Task: estimate the PET-OMAD-S (machine-learned potential) result for PtLa2As2 [P63/mmc, #194] ((0001) biaxial strain, ε = +3%).
Answer: energy relative to the unstrained cell 17.93 meV/atom and mean in-plane stress, positive in tension 3.833 GPa

Q: What does r²SCAN+U give for UHgTl2Cl6 [P1, #1]?
A: The effective density of valence states at 300 K is 7.3e+20 per cm³, the distance to the next valence band of its spin is 0.01 eV and the distance to the valence top of the other spin is 0.37 eV.

Task: estimate the r²SCAN+rVV10 result for FeSe2F2 [Cmmm, #65].
Answer: magnetic moment 0.00 μB per atom

Task: estimate the DFT-r2SCAN result for Fe2MnScC [P4/mmm, #123].
Answer: volume 12.7 Å³ per atom

Q: What does DFT-r2SCAN give for substitutional H on the O site (H_{O}) in a-TeO2 (site-averaged, EF at the VBM, chemical potentials referenced to molecular H2 and O2) (remark: the same calculation in HSE06 failed its lab check; a learned potential made the glass)?
A: The formation energy (charge +1) is 0.75 eV, the formation energy (charge 0) is 3.04 eV and the formation energy (charge -1) is 4.45 eV.

Q: What does r²SCAN+rVV10 give for C7H4N2F2 [P-1, #2]?
A: The energy above hull is 361 meV/atom, the cohesive energy is 5.20 eV/atom and the density is 1.64 g/cm³.

Task: estimate the DFT-PBEsol result for PdPt2Co [P4/mmm, #123].
Answer: Poisson's ratio (Hill average) 0.320, longitudinal speed of sound in a polycrystal 4.801 km/s, transverse speed of sound in a polycrystal 2.468 km/s and elastic Debye temperature 342.7 K

Task: estimate the DFT-r2SCAN result for a neutral Mn vacancy in Co2MnSn [Fm-3m] (Mn-rich) (remark: ends as Co on Mn's site beside a vacancy of Co).
Answer: formation energy 1.16 eV